HfMoN (I-4m2) by GGA-PBEsol => conventional cell volume 157.3 Å³, number of atoms in the cell 12
Hf5N4 (R-3m) by r²SCAN => cell volume (hexagonal axes) 347.1 Å³, number of formula units Z 3
LuYO2I2 (P4mm) by rev-vdW-DF2 => unit cell volume (Z = 1) 138.8 Å³
GaP by GGA-PBE => unit cell volume (Z = 4) 167.9 Å³, volume per atom 20.99 Å³
Sn2S (P63/mmc) by GGA-PBEsol => unit cell volume 141.4 Å³, number of atoms in the cell 6
WRu2Pt (Fm-3m) by r2SCAN+SOC => volume of the unit cell 235.2 Å³, number of atoms in the cell 16, volume per atom 14.70 Å³
Cs4Na12Ba (P-6m2) by r²SCAN => unit cell volume 932.5 Å³, number of formula units Z 1, volume per atom 54.85 Å³
cubic CdS (F-43m) by HSEsol => unit cell volume (Z = 4) 196.9 Å³, volume per atom 24.61 Å³
Y3SiS2 (Immm) by r2SCAN+rVV10 => cell volume V 268.8 Å³, number of atoms in the cell 12
CoFe (R-3m) by MEAM (force field) => cell volume (hexagonal axes) 69.41 Å³, number of formula units Z 3
Li5As (R32) by GGA-PBE => unit cell volume (hexagonal axes) 294.5 Å³, number of formula units Z 3, volume per atom 16.36 Å³
TiPtSi (Pnma) by r²SCAN => unit cell volume (Z = 4) 177.0 Å³, volume per atom 14.75 Å³
In2GaSbAs2 (Imm2) by revTPSS => unit cell volume 342.8 Å³, number of formula units Z 2
HgZn3S3Te (Cm) by GGA-PBEsol => volume of the unit cell 361.7 Å³, number of formula units Z 2, volume per atom 22.61 Å³
Na6(BO4)(BO3) (P21) by HSE06 => volume of the unit cell (30 atoms) 360.3 Å³
InAl2GaO6 (Cm) by r²SCAN => cell volume (20 atoms) 215.8 Å³, volume per atom 10.79 Å³
RuZn6 (Pm-3) by r²SCAN => conventional cell volume 108.8 Å³, number of formula units Z 1
GeZr2SiO8 (I-4) by SevenNet-0 (machine-learned potential) => unit cell volume 251.9 Å³, number of formula units Z 2, volume per atom 10.49 Å³
MoB (I41/amd) by r²SCAN => volume of the unit cell 164.7 Å³, number of formula units Z 8
MnO(OH) (Pnma) by r²SCAN => unit cell volume (16 atoms) 140.3 Å³
Sc2InY2N5 (Immm) by PET-MAD-S 1.6 (machine-learned potential) => unit-cell volume 259.4 Å³, number of atoms in the cell 20
NbMo2N3 (P-6m2) by PET-OMat-S (machine-learned potential) => unit-cell volume 124.8 Å³, number of formula units Z 2
MnRe3Au4Ga8 (Fmm2) by GGA-PBEsol => unit cell volume (Z = 4) 1005 Å³
Ag2Zn2TeO6 (C2/m) by GGA-PBEsol => unit cell volume 306.1 Å³, number of atoms in the cell 22